{"compound": "langasite-type Ga5La3O14Sn", "system": "Sb_Sn center, defect formation energy minimized over growth conditions", "method": "r2SCAN with HSE06 band edges", "remark": "By its imaginary polar vibration the perfect crystal would distort at 0 K, and these numbers are for the undistorted form", "E_form at the VBM (q = +1) [eV]": -3.71, "E_form at the VBM (q = -1) [eV]": 4.89}
{"compound": "pre-perovskite O3PbTi", "space_group": "I4/m, no. 87", "system": "Bi_Pb center, defect formation energy minimized over growth conditions", "method": "r2SCAN with HSE06 band edges", "remark": "further charges may be stable", "E_form at the VBM (q = +1) [eV]": -2.20, "E_form at the VBM (q = 0) [eV]": 1.14}